Computed values

hexagonal GaCr4C2S (P-6m2) by r2SCAN => net spin moment 0.00 μB/atom
tetragonal Mn2BaPAs (I4mm) by M06-SX => net spin moment 1.65 μB/atom
Ca2Al3 (Fdd2) by r2SCAN => net spin moment 0.00 μB/atom
monoclinic ordered SiTe0.5S0.5 (P2_1/m) by r2SCAN+rVV10 => net spin moment 0.00 μB/atom
orthorhombic Bi2CaSiO6 (Pnma) by r2SCAN => net spin moment 0.00 μB/atom
NiWO4 (P2/c) by vdW-DF2 (remark: in its own antiferromagnetic order) => net spin moment 0.00 μB/atom
cubic AlFe7 (Fm-3m), using the Ni7Al cell parameters by OFR2 => net spin moment 1.88 μB/atom
AgSbTe2 (P4/mmm) by r2SCAN+rVV10 => net spin moment 0.00 μB/atom
orthorhombic CuCo2Zn2O5 (Amm2) by PBEsol => net spin moment 0.38 μB/atom
monoclinic CrRbP2Se3S4 (C2) by r2SCAN+rVV10 => net spin moment 0.00 μB/atom
orthorhombic CsSb (P2_12_12_1) by r2SCAN+rVV10 => net spin moment 0.00 μB/atom
orthorhombic Au6MnMg5 (Immm) by r2SCAN => net spin moment 0.00 μB/atom
monoclinic SnPd3Mn2 (C2/m) by r2SCAN => net spin moment 0.00 μB/atom
orthorhombic AuRh3La6 (Amm2) by r2SCAN => net spin moment 0.00 μB/atom
orthorhombic PaCe2O6 (Immm) by r2SCAN => net spin moment 0.11 μB/atom
rhombohedral GaS (R3m) by HSE06+D3 => net spin moment 0.00 μB/atom